DFT results

- Sr2Ta2O7 (Cmcm): r²SCAN strongest infrared line 183 cm-1, strongest infrared line's intensity 2620 km/mol, total infrared intensity 14536 km/mol, highest polar longitudinal frequency 880 cm-1
- UCs2Br6 (Fm-3m): r2SCAN+U and HSE06 strongest infrared line 187 cm-1, strongest infrared line's intensity 409 km/mol, total infrared intensity 561 km/mol, highest polar longitudinal frequency 205 cm-1